First-principles data

Within r²SCAN, Ca3Pt3Al8 (space group C2/m) is found to have an E_form of -0.78 eV/atom. Within r²SCAN, purple plague (gold dialuminide) (space group Fm3̄m) is found to have an E_form of -0.48 eV/atom. In the lab, it shows a formation enthalpy of -30.2 kcal/mol (298 K). molybdenum vanadium silicide (MoVSi) (space group Pnma) was studied in PBEsol, where its E_form equals -0.47 eV/atom. cesium indium oxide (CsInO₂) (space group Pna2₁) was studied in r2SCAN+rVV10, where its E_form equals -1.72 eV/atom. Within r2SCAN+U, CuFe₂P₃O₁₂ (space group C2/c) is found to have an E_form of -1.97 eV/atom. Within AM05, ordered K₁.₅Na₀.₅AuAs (space group Pm) (remark: doubtful: it includes the strain energy of another functional's geometry) is found to have an E_form of -0.47 eV/atom. TaCu3 (space group P63/mmc) was studied in LDA, where its E_form equals 0.15 eV/atom. RbNi₃C₄O₁₂ (space group R32) was studied in r2SCAN+U, where its E_form equals -1.46 eV/atom. 2H-stannic sulfide was studied in HSE06+D3, where its E_form equals -0.52 eV/atom. Experimentally, SnS2 (P-3m1) has a formation enthalpy of -40 kcal/mol (berndtite). actinium aluminum silicide (Ac₂Al₃Si) (space group Pmm2) was studied in r²SCAN, where its E_form equals -0.57 eV/atom. LaBiO2Te (space group I4mm) was studied in MACE-MPA-0+D3(BJ) (machine-learned potential), where its E_form equals -2.14 eV/atom. Within revPBE, PbBiO2Cl (space group Cmcm) is found to have an E_form of -1.16 eV/atom. yttrium rhodium silicide (YRhSi) (space group Pnma) was studied in r²SCAN, where its E_form equals -1.11 eV/atom. Within PBEsol, ordered Sn₀.₃₇₅Si₀.₆₂₅ (space group Cm) is found to have an E_form of 0.12 eV/atom. Within r²SCAN, weberite-type AlZnNa₂F₇ is found to have an E_form of -3.23 eV/atom. ScMg₄Cu₅ intermetallic (space group P4/mmm) was studied in r²SCAN, where its E_form equals -0.10 eV/atom.